| formula | symmetry | method | result |
|---|---|---|---|
| BrCl2I6Sc3 | Cm, monoclinic | PET-OMat-S+D3(BJ) (machine-learned potential) | unit cell volume (24 atoms) 969.5 Å³ |
| B2 PdCu | Pm-3m | DFT-r2SCAN | unit cell volume 26.46 Å³; number of formula units Z 1 |
| Mo5W | P2/m, monoclinic | DFT-PBEsol | unit cell volume 92.56 Å³; number of atoms in the cell 6 |
| Fe4NiPt | Pmmm, orthorhombic | DFT-r2SCAN | unit cell volume (Z = 1) 74.94 Å³; volume per atom 12.49 Å³ |
| BaPbZrNbO6 | P4/nmm | MACE-MPA-0 (machine-learned potential) | unit cell volume (Z = 2) 292.8 Å³; volume per atom 14.64 Å³ |
| Sr4Zn | I4/m, tetragonal | DFT-HSE06 | unit cell volume 460.3 Å³; number of atoms in the cell 10 |
| FeNiTe2 | P-3m1 | DFT-PBEsol | unit cell volume 68.57 Å³; number of formula units Z 1; volume per atom 17.14 Å³ |
| Al4BiNP2 | Pmm2, orthorhombic | DFT-PBEsol | unit cell volume (8 atoms) 155.9 Å³ |
| As6Ca6Cu5Ir | P-62m, hexagonal | DFT-HSE06 | unit cell volume 367.7 Å³; number of atoms in the cell 18; volume per atom 20.43 Å³ |
| PbSe2Ta | Cmcm, orthorhombic | MACE-MPA-0 (machine-learned potential) | unit cell volume 399.4 Å³; number of atoms in the cell 16; volume per atom 24.96 Å³ |
| B24Cu6S13 | F23, cubic | r2SCANh | unit cell volume 2362 Å³; number of atoms in the cell 172 |
| Al4PAs2Sb | P3m1 | DFT-PBEsol | unit cell volume 190.1 Å³; number of atoms in the cell 8 |
| Al4CdP4Se | R3m, rhombohedral | DFT (LDA) | unit cell volume (hexagonal axes) 636.3 Å³; number of atoms in the cell 30 |
| GeBi2S2Te2 | Imm2 | DFT-r2SCAN | unit cell volume (Z = 2) 427.8 Å³; volume per atom 30.55 Å³ |
| Pt5V | P4/mmm, tetragonal | MS1 | unit cell volume (Z = 1) 86.65 Å³ |
| MoSi2-type AlAu2 | I4/mmm, tetragonal | DFT-r2SCAN | unit cell volume 98.33 Å³; number of formula units Z 2 |
| F6HgKZn | P-31c, trigonal | DFT-r2SCAN | unit cell volume (Z = 2) 303.8 Å³ |
| Rb3AgNa2Li2Te4 | Fmm2 | DFT-r2SCAN | unit cell volume 1611 Å³; number of formula units Z 4 |
| C2TeTh2 | C2/c, monoclinic | DFT-r2SCAN | unit cell volume (Z = 4) 438.6 Å³ |
| Co2RuV | P4/mmm, tetragonal | DFT-r2SCAN | unit cell volume 46.20 Å³; number of atoms in the cell 4 |
| lithium arsenate | P-43n, cubic | DFT-PBEsol | unit cell volume (Z = 2) 164.4 Å³ |
| CaCr2As2 | I4/mmm | DFT-r2SCAN | unit cell volume 194.1 Å³; number of atoms in the cell 10 |
| MgCd2Zn2S5 | Imm2 | DFT-r2SCAN | unit cell volume (20 atoms) 447.9 Å³ |
| VTaC2 | R-3m | DFT-PBEsol | unit cell volume (hexagonal axes, Z = 3) 118.7 Å³ |